Calculated properties

At the r2SCAN meta-GGA level, the (01-12) facet of Co3InSnS2 (R-3m) (S-terminated, with 2 Co beneath, from the bulk band edges) shows a surface electron affinity of 5.07 eV. At the r²SCAN+U level, the (11-21) facet of CaMnTeO6 (P312) (terminated by a half layer of O, with a half layer of CaO2, a half layer of O and MnTe beneath, from the bulk band edges) shows a surface electron affinity of 4.88 eV. According to HSE06 hybrid DFT, a (010)-oriented slab of CaMgO2 (about 9 Å thick, with Cu for the outermost Mg) has an electron affinity of 2.08 eV. At the HSE06 hybrid DFT level, the (001) facet of LaSeCl (Pnma) (Se-terminated, with La beneath, from the bulk band edges) shows a surface electron affinity of 3.57 eV. At the r²SCAN+rVV10 level, the (10-11) facet of Ba2NCl (R-3m) (terminated by a half layer of Cl, with Ba beneath, from the bulk band edges) shows a surface electron affinity of 1.42 eV. At the r2SCAN meta-GGA level, the (0001) surface of β-MoSi2 (P6222) (ending in MoSi2 over MoSi2, from the bulk band edges) shows a surface electron affinity of 3.69 eV. According to r²SCAN+rVV10, the (010) facet of FeC6H2O4N2·2H2O (P-1) (H-terminated, with O, H and O beneath, from the bulk band edges) has a surface electron affinity of 4.44 eV. According to HSE06 hybrid DFT, the (001) facet of Sr3Ta2O8 (C2/c) (terminated by a half layer of Sr, with O, O, Ta, O, O, Sr, O, O, Ta, O, O, 2 Sr and O beneath, from the bulk band edges) has a surface electron affinity of 1.36 eV.